Simulation summary

With ab initio molecular dynamics (r2SCAN, at a learned potential's melting point), we obtain for BiAuCa (F-43m) a heat of fusion by ab initio dynamics of 71.7 kJ/mol, a change of volume on melting of 4.6 %, a volume of the crystal at the calculated melting point, by ab initio dynamics of 29.15 Å³ per atom, a density of the melt at the calculated melting point, by ab initio dynamics of 8.10 g/cm³ and a density of states at the Fermi level of the melt at the calculated melting point, by ab initio dynamics of 0.38 per eV and atom. Calculations on CrGeO4 (C2/m) with r2SCAN+U, quasi-harmonic to first order, at constant pressure, with the electrons' part, if any yield a heat capacity at constant pressure at 300 K by r2SCAN+U of 106.2 J/(mol K). Calculations on Hf2Co2Zn3 (C2/m) with DFT-r2SCAN yield an energy above hull of 66 meV/atom, a cohesive energy of 4.01 eV/atom, a states at Fermi level of 0.50 per eV per atom, an unenhanced Sommerfeld coefficient of 8.26 mJ/(mol K²), a density of 10.55 g/cm³ and a formation energy with spin-orbit coupling of -0.210 eV/atom. Calculations on LaSrB12 (P4/mmm) with DFT-r2SCAN yield an energy above hull of 0.0 meV/atom, a cohesive energy of 6.30 eV/atom, a states at Fermi level of 0.08 per eV per atom, an unenhanced Sommerfeld coefficient of 2.5 mJ/(mol K²) and a density of 4.09 g/cm³. Calculations on NbSc2Mg2 (I4/mmm) with PBEsol+DMFT yield an electronic heat capacity coefficient γ of 13.155 mJ/(mol K²). Calculations on Ag4AuO4 (I4/m) with DFT-r2SCAN yield an energy above hull of 53 meV/atom, a cohesive energy of 3.05 eV/atom, a states at Fermi level of 0.44 per eV per atom, an unenhanced Sommerfeld coefficient of 9.36 mJ/(mol K²), a density of 9.36 g/cm³ and a formation energy with spin-orbit coupling of -0.142 eV/atom. With DFT-r2SCAN, we obtain for CuCNSe (R3m) a lowest optical phonon at the zone centre (negative if imaginary) of 111.9 cm⁻¹, a mean linear thermal expansion coefficient at 300 K of 10.06 10⁻⁶/K, a thermal expansion coefficient across the c axis at 300 K of 18.89 10⁻⁶/K, a thermal expansion coefficient along the c axis at 300 K of -7.592 10⁻⁶/K, a mean Grüneisen parameter at 300 K of 0.683 and a heat capacity at constant pressure at 300 K of 81.64 J/(mol K). Calculations on Cu2Ca2As3 (Cmcm) with DFT-r2SCAN yield an energy above hull of 105 meV/atom, a cohesive energy of 3.65 eV/atom, a states at Fermi level of 0.32 per eV per atom, an unenhanced Sommerfeld coefficient of 5.25 mJ/(mol K²) and a density of 5.16 g/cm³. Calculations on melt-quenched amorphous AsSbTe (atomic ratio As:Sb:Te = 22:38:40) with r2SCAN+rVV10 (remark: a learned potential made the glass) yield a vibrational entropy at 300 K of 5.74 k_B per atom and a zero-point energy of 19.3 meV/atom. With r2SCAN+rVV10, we obtain for La4SiBiTe2 (P2/m) an energy above hull of 19 meV/atom, a cohesive energy of 5.15 eV/atom, a states at Fermi level of 0.31 per eV per atom, an unenhanced Sommerfeld coefficient of 5.76 mJ/(mol K²), a density of 6.44 g/cm³ and a formation energy with spin-orbit coupling of -1.485 eV/atom. Calculations on Zn3CuTi2 (R-3m) with PBEsol+DMFT yield an electronic heat capacity coefficient γ of 50.526 mJ/(mol K²). With DFT-r2SCAN, we obtain for AlNi2La2 (C2/c) an energy above hull of 15 meV/atom, a cohesive energy of 4.56 eV/atom, a states at Fermi level of 0.70 per eV per atom, an unenhanced Sommerfeld coefficient of 8.20 mJ/(mol K²) and a density of 6.73 g/cm³. With DFT-r2SCAN, we obtain for Mo2Nb3Hf (P4/mmm) an energy above hull of 42 meV/atom, a cohesive energy of 6.21 eV/atom, a states at Fermi level of 1.07 per eV per atom, an unenhanced Sommerfeld coefficient of 15.12 mJ/(mol K²), a density of 10.13 g/cm³ and a formation energy with spin-orbit coupling of -0.059 eV/atom. With r2SCAN+rVV10, we obtain for amorphous Nb57Ti43 oxide (remark: a learned potential made the glass) a vibrational entropy at 300 K of 2.23 k_B per atom and a zero-point energy of 72.9 meV/atom. With DFT-r2SCAN, we obtain for Al3YbLaO7 (P21) an energy above hull of 22 meV/atom, a cohesive energy of 6.46 eV/atom, a states at Fermi level of 0.16 per eV per atom, an unenhanced Sommerfeld coefficient of 4.6 mJ/(mol K²), a density of 5.33 g/cm³ and a formation energy with spin-orbit coupling of -3.401 eV/atom. With DFT-r2SCAN, we obtain for Zn4AgPt5 (P4/mmm) an energy above hull of 6 meV/atom, a cohesive energy of 4.23 eV/atom, a states at Fermi level of 0.25 per eV per atom, an unenhanced Sommerfeld coefficient of 5.9 mJ/(mol K²), a density of 15.35 g/cm³ and a formation energy with spin-orbit coupling of -0.483 eV/atom. With DFT-r2SCAN, we obtain for Al2Sr2SiO7 (P21) an isochoric heat capacity (50 K) of 31 J/(mol K), an isochoric heat capacity (100 K) of 86 J/(mol K), an isochoric heat capacity (200 K) of 162 J/(mol K), an isochoric heat capacity (298 K) of 208 J/(mol K), an isochoric heat capacity (600 K) of 266 J/(mol K) and an isochoric heat capacity (1000 K) of 287 J/(mol K). Calculations on terbium metaborate (TbB3O6) (Pca21) with r2SCAN, quasi-harmonic to first order, at constant pressure, with the electrons' part, if any yield a heat capacity at constant pressure at 300 K by r2SCAN of 133 J/(mol K). Calculations on K5ScO4 (Pmmn) with DFT-r2SCAN yield a vibrational entropy (50 K) of 30 J/(mol K), a vibrational entropy (100 K) of 96 J/(mol K), a vibrational entropy (200 K) of 211 J/(mol K), a vibrational entropy (298 K) of 295 J/(mol K), a vibrational entropy (600 K) of 458 J/(mol K) and a vibrational entropy (1000 K) of 583 J/(mol K). Calculations on Zn3AuZr2 (Fmmm) with DFT-r2SCAN yield an energy above hull of 37 meV/atom, a cohesive energy of 3.62 eV/atom, a states at Fermi level of 0.54 per eV per atom, an unenhanced Sommerfeld coefficient of 7.56 mJ/(mol K²), a density of 9.15 g/cm³ and a formation energy with spin-orbit coupling of -0.434 eV/atom. Calculations on SnPt3Ba2O12 (Cm) with DFT-r2SCAN yield an energy above hull of 121 meV/atom, a cohesive energy of 4.52 eV/atom, a states at Fermi level of 0.26 per eV per atom, an unenhanced Sommerfeld coefficient of 11.2 mJ/(mol K²), a density of 7.54 g/cm³ and a formation energy with spin-orbit coupling of -1.296 eV/atom. With DFT-r2SCAN, we obtain for RhCuGa6 (Cmmm) an energy above hull of 67 meV/atom, a cohesive energy of 3.50 eV/atom, a states at Fermi level of 0.39 per eV per atom, an unenhanced Sommerfeld coefficient of 7.28 mJ/(mol K²) and a density of 7.16 g/cm³. Calculations on ZrSc2YN4 (P2/m) with DFT-r2SCAN yield an energy above hull of 44 meV/atom, a cohesive energy of 6.69 eV/atom, a states at Fermi level of 0.15 per eV per atom, an unenhanced Sommerfeld coefficient of 2.80 mJ/(mol K²) and a density of 5.50 g/cm³. With DFT-r2SCAN, we obtain for Rh2HfSc (P4/mmm) an energy above hull of 23 meV/atom, a cohesive energy of 6.31 eV/atom, a states at Fermi level of 0.65 per eV per atom, an unenhanced Sommerfeld coefficient of 6.16 mJ/(mol K²), a density of 10.53 g/cm³ and a formation energy with spin-orbit coupling of -0.990 eV/atom.